Computed values

crystal & space group & method & result \\
\hline
rock salt KCl & Fm$\bar{3}$m, #225 & LDA & unit cell volume (8 atoms) 226.1 Å³ \\
rhombohedral In$_3$Al$_2$N$_3$As$_2$ & R3m, #160 & PET-OMat-S (machine-learned potential) & unit cell volume (hexagonal axes, Z = 3) 554.3 Å³ \\
cubic Ra$_2$AcBiO$_6$ & Fm$\bar{3}$m, #225 & r²SCAN & unit cell volume (Z = 4) 736.8 Å³ \\
triclinic ordered TaSb$_{0.25}$As$_{1.75}$ & P1, #1 & r²SCAN & unit cell volume (12 atoms) 224.2 Å³ \\
cubic ZrN & - & MACE-MPA-0 (machine-learned potential) & unit cell volume (8 atoms) 97.95 Å³ \\
tetragonal NbCo$_2$Al & P4/mmm, #123 & PBEsol & unit cell volume 51.16 Å³; number of atoms in the cell 4 \\
Zn5SeTe4 & I-4 & PET-OMat-S+D3(BJ) (machine-learned potential) & unit cell volume (20 atoms) 540.5 Å³; volume per atom 27.03 Å³ \\
tetragonal Ba$_4$BiAsO & I4mm, #107 & r²SCAN+rVV10 & unit cell volume 491.3 Å³; number of formula units Z 2 \\
ordered PbS₀.₂₅Se₀.₂₅Te₀.₅ & Pmm2 & GFN1-xTB (tight binding) & unit cell volume (8 atoms) 218.3 Å³; volume per atom 27.29 Å³ \\
monoclinic LaNiGa & P2$_1$/c, #14 & r²SCAN+rVV10 & unit cell volume (Z = 4) 244.8 Å³ \\
trigonal TbCrTeO$_6$ & P$\bar{3}$1c, #163 & r²SCAN+U & unit cell volume 222.5 Å³; number of formula units Z 2 \\
fluorite IrO$_2$ & - & optB88-vdW & unit cell volume (12 atoms) 121.2 Å³ \\